compound, space group, case, method, remark, result
Zn2CeRbBr8, R-3, -, r2SCAN+U, -, average atomic basin volume of rubidium from Bader analysis 33.5 Å^3; average atomic basin volume of cerium from Bader analysis 21.3 Å^3; average atomic basin volume of zinc from Bader analysis 13.9 Å^3; average atomic basin volume of bromine from Bader analysis 40.3 Å^3
Ba2Pt2Zn, Fdd2, -, r2SCAN, -, volume 26 A^3/atom
La2Cu3Ga4Al, P-4m2, "neutral Cu vacancy (4-fold site), 30-atom cell, from the pure elements", r2SCAN+SOC, -, formation energy 1.2 eV
TiSiC2, P3m1, -, PET-MAD-S 1.6 (machine-learned potential), -, minimum optical phonon frequency ω_min at the Γ point (imaginary modes negative) 235.9 cm⁻¹
Ga6Y, P4/nbm, -, r2SCAN+rVV10, -, particle elongation (Gibbs–Wulff construction) 1.22; flatness of the minimum-surface-energy crystal shape 1; area fraction of the dominant facet family in the Wulff shape 44 %; ⟨γ⟩_Wulff 1.04 J/m²; ΔEf (5 nm particle) -0.208 eV per atom; Wulff shape sphericity Ψ 0.95
BeS, P63mc, "(11-23) surface, ending in BeS over BeS", r2SCAN, -, "surface energy γ̄ (mean of top and bottom surfaces) 1.03 J/m²; average of the principal surface stresses (mean of both faces, tension positive) 0.2 N/m"
Fe11MoC4, P1, -, r2SCAN, -, mean atoms-in-molecules (AIM) charge on Mo 0.77 e; mean atoms-in-molecules (AIM) charge on Fe 0.43 e; mean atoms-in-molecules (AIM) charge on C -1.37 e
RbClF2, R-3m, lattice fixed to that of CsClF2, HSE06, -, theoretical electronic band gap 5.4 eV
Ga4Pd2NiSr, R-3m, -, r2SCAN, -, L* (CIELAB colour) 77; color coordinate a* -1; yellowness (b*) 6; colour coordinate C* (CIELAB) 7
K2BaSb2O7, I4/mmm, -, HSE06, -, theoretical Eg (direct) 2.08 eV; theoretical band gap with SOC 1.73 eV; theoretical SOC-corrected minimum direct gap 2.07 eV
TmSmRb2O4, P2/m, -, r2SCAN shifted to the HSE06 gap, -, "n(589 nm, E ⊥ ab) 1.82; index of refraction for b-polarized light (589 nm) 1.89; index of refraction for a-polarized light (589 nm) 1.89"
CrSnMoO6, P42nm, -, r2SCAN+U, -, mean atoms-in-molecules (AIM) charge on Cr 1.94 e; mean atoms-in-molecules (AIM) charge on Sn 2.61 e; mean atoms-in-molecules (AIM) charge on Mo 2.70 e; mean atoms-in-molecules (AIM) charge on O -1.21 e
C12H8Cu3N14O6, P-1, -, r2SCAN+rVV10, -, DOS effective mass md* of the conduction band 7.6 m₀; 300 K effective density of conduction-band states NC 5.2e+20 cm^-3; energy of the next same-spin conduction band above the lowest conduction band 0.01 eV; absolute energy difference between the majority- and minority-spin conduction band edges 1.33 eV; hole mass 8.5 m₀; density-of-states mass md* for holes 5.2 m₀
cuprite (dicopper oxide), -, Cl-on-O substitution adjacent to a Na-on-Cu substitution, r2SCAN, -, complex binding energy (isolated defects minus complex) for (Cl_{O}-Na_{Cu})[+1] from Cl_{O}[+1] + Na_{Cu}[0] 0.48 eV
NbSiBi, P4/nmm, -, optB88-vdW, -, electronic DOS in a window of about ±0.2 eV centered on the Fermi energy 0.355 states/eV per atom
melilite-type Be2Y2GeO7, -, p-type transport, r2SCAN + spin-orbit coupling, "The holes are so heavy that they may hop rather than move in bands, which the calculation assumes", maximum S²σ/τ at 300 K 18 ×10¹⁰ W/(m K² s); maximum S²σ/τ at 600 K 19 ×10¹⁰ W/(m K² s); maximum S²σ/τ at 900 K 18 ×10¹⁰ W/(m K² s)